DFT results

| Crystal | Space group | Theory | Result |
|---|---|---|---|
| TaRuCu3Pt | Cc | PET-MAD-S 1.6 (machine-learned potential) | unit cell volume (24 atoms) 322.2 Å³ |
| Hf3Ni2CuGa3 | P-62m, No. 189 | r2SCAN | unit cell volume (9 atoms) 138.5 Å³ |
| Zr4Ru | R-3m, No. 166 | SCAN | conventional cell volume (hexagonal axes, 15 atoms) 304.8 Å³ |
| BaSe3 | Cmcm, No. 63 | PET-OMat-S+D3(BJ) (machine-learned potential) | conventional cell volume 528.6 Å³; number of atoms in the cell 16 |
| Mg3CdRh4Ge2 | Cm, No. 8 | PET-OMat-S (machine-learned potential) | unit cell volume (20 atoms) 351.0 Å³ |
| Rb3LiTh2S6 | C2/m, No. 12 | r2SCAN+rVV10 | cell volume V 684.7 Å³; number of atoms in the cell 24 |
| rutile GeO2 | - | rigid-ion Morse (force field) | unit cell volume (Z = 2) 56.42 Å³ |
| Ag15ZnSiP15N32 | I-4, No. 82 | r2SCANh | unit cell volume (128 atoms) 1399 Å³; volume per atom 10.93 Å³ |
| RhCuSn4 | I4/mcm, No. 140 | r2SCAN | cell volume V (24 atoms) 488.9 Å³ |
| RbSn30MoSe32 | P1, No. 1 | r2SCAN+rVV10 | unit cell volume 1742 Å³; number of formula units Z 1; volume per atom 27.22 Å³ |
| TlYGe2N4 | I-4 | PBEsol | unit-cell volume 227.6 Å³; number of formula units Z 2; volume per atom 14.22 Å³ |
| PbMoO(BO3) | Pmc21, No. 26 | r2SCAN | cell volume V 366.2 Å³; number of formula units Z 4 |